* tetragonal ZrTaZn6 [P4/mmm, tetragonal]: r2SCAN meta-GGA plasma energy 4.21 eV, Fermi velocity vF (rms) 4.81 ×10⁵ m/s, ρ0 × λ 14.5 ×10⁻¹⁶ Ω m², lowest plasma frequency ωp 3.88 eV, ħω_p (max) 4.37 eV, product of resistivity and electron mean free path along the most favourable axis 13.3 ×10⁻¹⁶ Ω m²
* orthorhombic BaAuSF [Cmme, orthorhombic], at 300 K: r2SCAN meta-GGA cubic-to-harmonic force ratio in percent at classical thermal displacements 24, 4ph percentage of the scattering rate of heat-carrying modes 23, percentage of κ_lat carried by phonon coherences 4
* orthorhombic TlBeMnS3 [Cmcm, orthorhombic]: r2SCAN shifted to the HSE06 gap calculated absorption onset relative to the band gap 0.56 eV, E_onset (direct absorption, α = 10/μm) 2.03 eV, absorption coefficient at 589 nm from direct transitions 11 per μm, η_max of an ideal 0.5 μm thick solar cell (direct transitions only) 14.7 %
* melanothallite (Cu2OCl2): r2SCAN meta-GGA G 13 GPa, Young modulus 36 GPa
* W0.5V0.5B [Cmcm, orthorhombic], substitutionally disordered alloy: r2SCAN meta-GGA mean nearest-neighbor V–B bond distance 2.29 angstrom, mean nearest-neighbor W–B bond distance 2.32 angstrom
* LaGeSe3 [P21/c]: r2SCAN meta-GGA bulk modulus K 43 GPa
* monoclinic CH4MoN2O4 [P2/c, monoclinic]: HSE06 hybrid DFT calculated electronic band gap 4.24 eV
* orthorhombic CsAgSiAs2 [Cmme, orthorhombic]: r2SCAN+rVV10 mean atomic volume 28.5 Å³ per atom